DFT results

Compound & Space group & Functional & Remark & Result \\
\hline
ScMo₂AlIn₃ intermetallic & No. 8 & DFT-PBEsol & - & volume of the conventional unit cell 527.0 Å³; number of atoms in the cell 28 \\
Ni2InSn3 & P42/mcm & DFT (r2SCAN) & - & volume of the conventional unit cell (12 atoms) 237.6 Å³ \\
Cs₃Ta₂As₄O₁₂I & No. 148 & DFT (r2SCAN) & - & volume of the conventional unit cell (hexagonal axes, Z = 3) 1408 Å³ \\
ordered Sr₂Au₃Al₀.₅Ga₀.₅ & No. 42 & PET-OMAD-S (machine-learned potential) & - & volume of the conventional unit cell (48 atoms) 1178 Å³ \\
MgIBr & C2/m & r2SCAN+rVV10 & - & volume of the conventional unit cell (Z = 4) 367.4 Å³; volume per atom 30.62 Å³ \\
rubidium potassium thallium chloride Rb₃KTl₂Cl₆ & No. 12 & r2SCAN+rVV10 & - & volume of the conventional unit cell 798.5 Å³; number of formula units Z 2; volume per atom 33.27 Å³ \\
C15 UIr₂ & - & DFT (LDA) & doubtful & volume of the conventional unit cell (24 atoms) 403.1 Å³; volume per atom 16.79 Å³ \\
tusionite (MnSn(BO₃)₂) & - & hybrid DFT (HSE06) & - & volume of the conventional unit cell (hexagonal axes, Z = 3) 303.6 Å³ \\
Zn & Fm-3m & DFT-PBEsol & - & volume of the conventional unit cell (4 atoms) 55.88 Å³ \\
cubic monocalcium silicate perovskite & - & AFQMC & - & volume of the conventional unit cell 45.70 Å³; number of atoms in the cell 5 \\
yttrium scandium oxide Y₃ScO₆ & No. 148 & DFT (r2SCAN) & - & volume of the conventional unit cell (hexagonal axes, 60 atoms) 848.4 Å³ \\
praseodymium nickel carbide PrNiC₂ & No. 38 & MACE-MPA-0 (machine-learned potential) & - & volume of the conventional unit cell 108.8 Å³; number of atoms in the cell 8 \\
GeSb₆I₂ & No. 164 & r2SCAN+rVV10 & - & volume of the conventional unit cell (9 atoms) 301.4 Å³ \\
Sn₂SiSSe₅ & No. 156 & r2SCAN+rVV10 & - & volume of the conventional unit cell (9 atoms) 217.4 Å³; volume per atom 24.16 Å³ \\
NiAs-type MoN & P63/mmc & DFT (r2SCAN) & - & volume of the conventional unit cell 40.20 Å³; number of formula units Z 2 \\
NiAuIn₄ intermetallic & No. 123 & OFR2 & - & volume of the conventional unit cell (Z = 1) 126.7 Å³ \\
SnGeSi₄O₁₂ & No. 5 & SevenNet-0 (machine-learned potential) & - & volume of the conventional unit cell (36 atoms) 515.3 Å³; volume per atom 14.31 Å³ \\
RhCuAl₄ intermetallic & No. 12 & DFT (LDA) & - & volume of the conventional unit cell (12 atoms) 164.2 Å³ \\
WTaRh₃Al₇ intermetallic & No. 149 & DFT (r2SCAN) & - & volume of the conventional unit cell (12 atoms) 179.2 Å³ \\
Cu2ZnIn2S5 & Cm & MACE-MPA-0+D3(BJ) (machine-learned potential) & - & volume of the conventional unit cell 415.7 Å³; number of formula units Z 2 \\
palmierite-type tristrontium phosphate & - & B3LYP & - & volume of the conventional unit cell (hexagonal axes) 516.4 Å³; number of formula units Z 3 \\
CuAl & Amm2 & SevenNet-l3i5 (machine-learned potential) & - & volume of the conventional unit cell (Z = 6) 179.4 Å³ \\
KSbO3-type Bi₃Ru₃O₁₁ & - & DFT (r2SCAN) & - & volume of the conventional unit cell (68 atoms) 807.2 Å³ \\
YAu2Ga2 & I4/mmm & r2SCAN+SOC & - & volume of the conventional unit cell (10 atoms) 195.8 Å³ \\
barium titanium tin oxide Ba₃Ti₂SnO₉ & No. 25 & DFT-PBEsol & - & volume of the conventional unit cell 197.3 Å³; number of formula units Z 1 \\
Ti₂Rh₂CoCuAl₂ & No. 115 & hybrid DFT (HSE06) & - & volume of the conventional unit cell (Z = 1) 109.1 Å³; volume per atom 13.64 Å³ \\
Sr2Al3Sn & R-3m & DFT (r2SCAN) & - & volume of the conventional unit cell (hexagonal axes, 18 atoms) 445.3 Å³ \\
Sr2CdAs2 & Cmc21 & HISS & - & volume of the conventional unit cell (20 atoms) 577.6 Å³ \\
hafnium zirconium titanium oxide Hf₂ZrTiO₈ & No. 3 & DFT-PBE & - & volume of the conventional unit cell 163.7 Å³; number of formula units Z 1 \\
TiV2WO10 & Pmn21 & r2SCAN+rVV10 & - & volume of the conventional unit cell (28 atoms) 430.2 Å³ \\
Ni₃SnSbS₂ & No. 166 & DFT (r2SCAN) & - & volume of the conventional unit cell (hexagonal axes, Z = 3) 343.6 Å³ \\
ordered Ga₀.₈Al₀.₂Sb₀.₂As₀.₈ & No. 160 & GFN1-xTB (tight binding) & - & volume of the conventional unit cell (hexagonal axes, 30 atoms) 736.3 Å³; volume per atom 24.54 Å³ \\